DFT results

1. Al3Cu2Pt3Rh (Pmm2): MACE-MPA-0 (machine-learned potential) conventional cell volume (9 atoms) 149.4 Å³
2. 2H-Te2W: vdW-DF-cx unit cell volume 152.4 Å³, number of formula units Z 2